compound & symmetry & method & result \\
\hline
Mg2HgIn2Si & No. 6 & DFT-LDA & volume of the conventional unit cell (12 atoms) 251.8 Å³ \\
In3Al5As8 & No. 38 & DFT-LDA & volume of the conventional unit cell 769.1 Å³; number of formula units Z 2 \\
Cs2IBr & No. 123 & PBE+D3 & volume of the conventional unit cell 189.3 Å³; number of formula units Z 1; volume per atom 47.32 Å³ \\
Ge2SnN4 & Pm & DFT (PBE) & volume of the conventional unit cell 199.0 Å³; number of formula units Z 2; volume per atom 14.21 Å³ \\
Rb3Ba7Ni5Ir5O30 & No. 160 & r2SCAN meta-GGA & volume of the conventional unit cell (hexagonal axes) 2055 Å³; number of formula units Z 3 \\
RhSbS & No. 198 & r²SCAN+rVV10 & volume of the conventional unit cell 221.2 Å³; number of formula units Z 4 \\
PtAgO2 & No. 12 & r²SCAN+rVV10 & volume of the conventional unit cell 207.7 Å³; number of atoms in the cell 16; volume per atom 12.98 Å³ \\
TiPdCuIn & No. 216 & DFT (PBEsol) & volume of the conventional unit cell 246.9 Å³; number of formula units Z 4 \\
BaAg2GeSi & No. 107 & DFT (PBEsol) & volume of the conventional unit cell 214.6 Å³; number of formula units Z 2 \\
Ti3Nb3Ta2C6 & Pm & HSEsol & volume of the conventional unit cell (14 atoms) 164.2 Å³ \\
Mg4Sc4CoNi & No. 65 & HISS & volume of the conventional unit cell 414.1 Å³; number of formula units Z 2; volume per atom 20.70 Å³ \\
Fe4B3 & C2/c & PET-OMat-S (machine-learned potential) & volume of the conventional unit cell (Z = 4) 239.6 Å³ \\
C15H14F3N3O3 & No. 2 & r²SCAN+rVV10 & volume of the conventional unit cell (Z = 2) 728.8 Å³ \\
zinc-blende SiSn & - & DFT-LDA & volume of the conventional unit cell (8 atoms) 210.0 Å³; volume per atom 26.25 Å³ \\
LiGaAs & No. 194 & r2SCAN meta-GGA & volume of the conventional unit cell (6 atoms) 102.8 Å³ \\
Ga7AlBi8 & No. 115 & PET-OMat-S (machine-learned potential) & volume of the conventional unit cell (16 atoms) 541.7 Å³ \\